Calculated properties

ThSiSe in I4/mmm, p-type transport / r2SCAN+SOC (remark: The undoped crystal's own electrons and holes change the coefficient by 10 μV/K or more up to 10²⁰ per cm³ at 300 K, up to 10²¹ at 600 K and up to 10²¹ at 900 K, and the second set's often at heavier doping and lower temperature too. Those values hang on the overlap, and on giving electrons and holes the same relaxation time. r2SCAN can close a real gap. HSE06 gives these bands no gap) / Seebeck coefficient α for a doping density of 1e+21/cm³ at 300 K 30 uV/K
Ca₃Ga₂O₆ in I4/mmm, p-type transport / HSE06+SOC / Seebeck coefficient α for a doping density of 1e+18/cm³ at 300 K 550 uV/K / Seebeck coefficient α for a doping density of 1e+19/cm³ at 300 K 352 uV/K / Seebeck coefficient α for a doping density of 1e+20/cm³ at 300 K 158 uV/K / Seebeck coefficient α for a doping density of 1e+21/cm³ at 300 K 57 uV/K
K₂LiAlP₂ in Ibam, p-type transport / HSE06+SOC / Seebeck coefficient α for a doping density of 1e+18/cm³ at 300 K 614 uV/K / Seebeck coefficient α for a doping density of 1e+19/cm³ at 300 K 416 uV/K / Seebeck coefficient α for a doping density of 1e+20/cm³ at 300 K 218 uV/K / Seebeck coefficient α for a doping density of 1e+21/cm³ at 300 K 52 uV/K
Zn₂PdO₄ in Imma, free carriers (electrons) / HSE06+SOC / Seebeck coefficient α for a doping density of 1e+18/cm³ at 300 K -405 uV/K / Seebeck coefficient α for a doping density of 1e+19/cm³ at 300 K -218 uV/K / Seebeck coefficient α for a doping density of 1e+20/cm³ at 300 K -115 uV/K / Seebeck coefficient α for a doping density of 1e+21/cm³ at 300 K -62 uV/K